DFT results

| Compound | Symmetry | Method | Remark | Result |
|---|---|---|---|---|
| Hf2S3Se | P3m1 | PBE+D3(BJ) | - | unit cell volume 270.2 Å³; number of formula units Z 2 |
| cubic Ti6AgAu intermetallic | Pm-3 | DFT-r2SCAN | - | unit cell volume 133.0 Å³; number of atoms in the cell 8 |
| tetragonal Be2SnGeAs4 | I-4 | MACE-MPA-0 (machine-learned potential) | - | unit cell volume 343.5 Å³; number of atoms in the cell 16 |
| Ru3WO8 | R-3 | DFT-PBEsol | - | unit cell volume (hexagonal axes, 36 atoms) 344.9 Å³ |
| monoclinic SnSi2O6 | C2 | DFT-PBE | - | unit cell volume (Z = 2) 267.4 Å³; volume per atom 14.86 Å³ |
| orthorhombic RuSi2 (ruthenium silicide) | Cmce | DFT-r2SCAN | - | unit cell volume (48 atoms) 668.6 Å³; volume per atom 13.93 Å³ |
| cubic Ti2FeCo3Sn2 intermetallic | Pn-3m | DFT-r2SCAN | - | unit cell volume 223.2 Å³; number of formula units Z 2 |
| half-Heusler NbIrGe | - | PET-OMat-S (machine-learned potential) | - | unit cell volume 219.6 Å³; number of atoms in the cell 12 |
| rhombohedral TaZrMoP3 (tantalum zirconium molybdenum phosphide) | R3 | PET-OMAD-S (machine-learned potential) | - | unit cell volume (hexagonal axes) 283.9 Å³; number of formula units Z 3; volume per atom 15.77 Å³ |
| monoclinic SiGe7 | Cm | Tersoff (force field) | - | unit cell volume 356.4 Å³; number of formula units Z 2 |
| orthorhombic InAl2P3 (indium aluminum phosphide) | Cmc2_1 | r2SCANh | - | unit cell volume (Z = 4) 527.8 Å³ |
| B1 lithium bromide | - | HSE06+D3 | - | unit cell volume (8 atoms) 152.2 Å³ |
| orthorhombic Ba3Zn2O5 (barium zinc oxide) | Pbca | DFT-r2SCAN | - | unit cell volume (Z = 4) 680.4 Å³ |
| triclinic GaGe2IBr6 | P-1 | r2SCAN+D4 | - | unit cell volume 673.2 Å³; number of formula units Z 2 |
| tetragonal Ti2CuSn intermetallic | P4/mmm | HSE12s | - | unit cell volume 66.55 Å³; number of atoms in the cell 4 |
| cubic trinickel silicide (Ni3Si) | Fm-3m | MACE-MPA-0 (machine-learned potential) | - | unit cell volume 172.6 Å³; number of formula units Z 4; volume per atom 10.79 Å³ |
| cubic iron palladium (FePd) | Pm-3m | DFT-PBEsol | not the ground state | unit cell volume 27.06 Å³; number of formula units Z 1; volume per atom 13.53 Å³ |
| monoclinic Ag2CuSn intermetallic | P2_1/m | DFT-PBEsol | - | unit cell volume 134.3 Å³; number of atoms in the cell 8 |
| hexagonal UAgSn intermetallic | P6_3/mmc | DFT-PBEsol | - | unit cell volume 126.6 Å³; number of formula units Z 2; volume per atom 21.10 Å³ |
| FrAgSnCl4F2 | C2 | SOGGA | - | unit cell volume (Z = 2) 519.3 Å³; volume per atom 28.85 Å³ |
| orthorhombic Y2(CO3)2(SO4) | P2_12_12 | DFT-r2SCAN | - | unit cell volume 413.4 Å³; number of atoms in the cell 30; volume per atom 13.78 Å³ |
| cubic Zr3NbNi2 intermetallic | Fd-3m | DFT-r2SCAN | - | unit cell volume 1713 Å³; number of formula units Z 16 |
| orthorhombic Cu6SnGa intermetallic | Pmm2 | DFT-PBEsol | - | unit cell volume 103.6 Å³; number of formula units Z 1 |
| tetragonal WPt2Cu intermetallic | P4/mmm | DFT-PBEsol | - | unit cell volume (4 atoms) 56.74 Å³ |
| triclinic Fe5CoP2 (iron cobalt phosphide) | P1 | DFT-r2SCAN | - | unit cell volume 179.8 Å³; number of atoms in the cell 16; volume per atom 11.24 Å³ |
| tetragonal TaV4W17SnAs | I4mm | DFT-r2SCAN | - | unit cell volume (Z = 2) 770.4 Å³; volume per atom 16.05 Å³ |
| cubic V6InSn intermetallic | Pm-3 | DFT-PBEsol | - | unit cell volume (8 atoms) 118.0 Å³ |
| rhombohedral LaPtNiSi (lanthanum platinum nickel silicide) | R3m | HISS+SOC | - | unit cell volume (hexagonal axes, Z = 3) 225.8 Å³; volume per atom 18.81 Å³ |
| rhombohedral SrSc2HfO6 (strontium scandium hafnium oxide) | R32 | DFT-PBEsol | - | unit cell volume (hexagonal axes, Z = 3) 374.2 Å³ |
| Ta5NbN6 | I4/mmm | DFT-r2SCAN | - | unit cell volume (Z = 2) 303.4 Å³ |
| cubic LuHgSn intermetallic | F-43m | DFT (LDA) | - | unit cell volume 300.2 Å³; number of formula units Z 4 |
| SrMgZnN2 | P-3m1 | DFT-r2SCAN | - | unit cell volume 276.4 Å³; number of formula units Z 4 |